crystal	symmetry	system	theory	remark	result	lab value
C10H12N4O5Te	P1	-	r2SCAN+D3(BJ)	-	energy of formation -0.37 eV per atom	-
In4PSb3	P3m1	-	PET-OMat-S (machine-learned potential)	-	lowest optical phonon at the zone centre (negative if imaginary) 24.47 cm⁻¹	-
Co2Si-type Sr2Ge	-	electrons	r2SCAN + SOC	The undoped crystal's own electrons and holes change the coefficient by 10 μV/K or more up to 10¹⁹ per cm³ at 900 K, and the second set's often at heavier doping and lower temperature too. Those values hang on the gap, and on giving electrons and holes the same relaxation time. r2SCAN usually makes a gap too narrow	Seebeck coefficient at 900 K (doping 1e+18 per cm³) -323 μV/K; Seebeck coefficient at 900 K (doping 1e+19 per cm³) -330 μV/K; Seebeck coefficient at 900 K (doping 1e+20 per cm³) -180 μV/K; Seebeck coefficient at 900 K (doping 1e+21 per cm³) -109 μV/K	-
Zn3CaO4	Cm	N_O defect, 2a (0.31, 0, 0.29)	r2SCAN with HSE06 band edges	further charges may be stable	unpaired electrons (charge +3) 2; unpaired electrons (charge 0) 1; unpaired electrons (charge -1) 0.00	-
Sn4PtRhCa2	Amm2	-	r2SCAN meta-GGA	-	field gradient Vzz (Rh) -3.25 ×10²¹ V/m²; field gradient's asymmetry (Rh) 0.91	-
VP5O15	P21/m	-	r2SCAN+rVV10	-	volume 13.6 Å³ per atom	-
Pt2Cu	Pnma	-	r2SCAN meta-GGA	-	volume 14.2 Å³ per atom	-
bixbyite In2O3	Ia-3	F on O's site next to Zn on In's site	HSE06 hybrid DFT	shallow levels aren't counted	highest stable charge 1 e; lowest stable charge 0 e	-
InO3H3	R-3	-	r2SCAN meta-GGA	-	energy above hull 0.0 meV/atom; cohesive energy 3.93 eV/atom; density 4.34 g/cm³	InO3H3 (dzhalindite, Im-3): density = 4410 kg/m³
Fr2MoOI5	I4mm	-3% uniaxial strain along [110]	PBEsol+U+SOC	not the ground state	computed band gap 1.36 eV	-
K2SH2Se	Pm	-	HSE06 hybrid DFT	-	computed band gap 3.99 eV	-
Ag3(SeO4)F	P-43m	-	r2SCAN meta-GGA	-	electronic permittivity 3.99; ionic permittivity 5.22; refractive index 2.00; birefringence 0.000; reflectance below the gap 0.111; electronic polarisability 15.8 Å³ per formula unit	-
IrSrF6	Fm-3m	-	r2SCAN meta-GGA	-	electrons per atom (filled shells, Ir 5d) 6.4; band centre from the valence band top (filled shells, Ir 5d) -3.27 eV; electrons per atom (filled shells, F 2p) 5.6; band centre from the valence band top (filled shells, F 2p) -4.57 eV	-
SnHf3Se8	P2/m	sheet, 1 layer thick	SCAN+rVV10	-	cleavage energy 0.25 J/m²	-
Hg3La2Mg	P4/mmm	-	HSE06 hybrid DFT	doubtful: it relaxed to a cell whose proportions differ from the given one's by over 8%	lowest optical phonon at the zone centre (negative if imaginary) 38.42 cm⁻¹	-
CuSrAsF	P4/nmm	-	r2SCAN meta-GGA	-	energy of formation -1.95 eV per atom	-